DFT results

Q: What does DFT (PBEsol) give for orthorhombic Sn3SiCGe3 [Amm2]?
A: The isotropic aggregate VP is 4.275 km/s, the vt (polycrystal) is 2.239 km/s and the θD from elastic constants is 260.3 K.

Q: What does DFT (r2SCAN) give for sodalite-type Ca4Al6O13?
A: The mean Ca Bader volume is 14.5 Å^3, the mean Al Bader volume is 3.5 Å^3 and the mean O Bader volume is 20.1 Å^3.

Task: estimate the r2SCAN+rVV10 result for monoclinic Ca5PbTe6 [C2/m].
Answer: cell volume per atom 32 Å^3/atom

Task: estimate the r2SCAN+rVV10 result for TaSi2 (10-10) [P6422] grown on Rb2CaH4 (001) [I4/mmm] (remark: this method failed a lab check: work of separation).
Answer: interface separation energy 0.978 J m⁻²